First-principles data

Q: What does DFT-r2SCAN give for Fe7Ni2Y3 [R-3m]?
A: The maximum magnetic moment on an individual atom is 2.71 μB, the saturation magnetic polarisation J_s is 1.00 T, the unsigned degree of spin polarisation at E_F is 48 % and the energy advantage of parallel spin alignment over the best alternative arrangement is 8 meV per magnetic atom.

Task: estimate the DFT-PBE result for CFe2O5 [Imm2].
Answer: maximum magnetic moment on an individual atom 3.33 μB, saturation magnetic polarisation J_s 0.00 T and energy advantage of parallel spin alignment over the best alternative arrangement -424 meV per magnetic atom

Q: What does DFT-PBE give for B4EuOs4 [P4_2/nmc]?
A: The maximum magnetic moment on an individual atom is 6.42 μB, the saturation magnetic polarisation J_s is 0.00 T, the unsigned degree of spin polarisation at E_F is 0.0 % and the energy advantage of parallel spin alignment over the best alternative arrangement is -2 meV per magnetic atom.

Q: What does DFT-r2SCAN give for SrCaMo2O6 [Pmc21]?
A: The maximum magnetic moment on an individual atom is 0.84 μB, the saturation magnetic polarisation J_s is 0.00 T and the unsigned degree of spin polarisation at E_F is 0.0 %.

Q: What does DFT-r2SCAN give for FeRh2Sc [Fm-3m]?
A: The maximum magnetic moment on an individual atom is 3.53 μB, the saturation magnetic polarisation J_s is 0.90 T, the unsigned degree of spin polarisation at E_F is 57 % and the energy advantage of parallel spin alignment over the best alternative arrangement is 41 meV per magnetic atom.

Q: What does r2SCAN+rVV10 give for FeGa2O4 [I4_1/amd]?
A: The maximum magnetic moment on an individual atom is 3.26 μB, the saturation magnetic polarisation J_s is 0.00 T and the energy advantage of parallel spin alignment over the best alternative arrangement is -21 meV per magnetic atom.

Q: What does DFT-r2SCAN give for C3ThY2 [P-3m1] (remark: the magnetic order is undecided)?
A: The maximum magnetic moment on an individual atom is 0.47 μB, the saturation magnetic polarisation J_s is 0.20 T, the unsigned degree of spin polarisation at E_F is 66 % and the energy advantage of parallel spin alignment over the best alternative arrangement is 3 meV per magnetic atom.

Task: estimate the r2SCAN+U result for Ba2MnO6Ti [R-3m].
Answer: maximum magnetic moment on an individual atom 2.65 μB, saturation magnetic polarisation J_s 0.00 T and energy advantage of parallel spin alignment over the best alternative arrangement -6 meV per magnetic atom